Computed values

At the PBEsol+DMFT level, vanadium ditelluride (VTe2) in P-6m2 shows an electronic heat capacity coefficient γ of 20.847 mJ/(mol K²). At the PBEsol+DMFT level, TaNi5 in P-62m shows an electronic heat capacity coefficient γ of 14.478 mJ/(mol K²). At the PBEsol+DMFT level, NiCo6Ge in P-6m2 (-1.5% biaxial strain in the (0001) plane) shows an electronic heat capacity coefficient γ of 78.632 mJ/(mol K²). At the PBEsol+DMFT level, niobium monosulfide (NbS) in P-6m2 (uniaxial strain ∥ [1-100]: +1.5%, transverse dimensions constant) shows an electronic heat capacity coefficient γ of 3.824 mJ/(mol K²).